Computed values

## Ni11SbAs2 in Amm2
PBE results
total magnetic moment per formula unit: 0.00 μB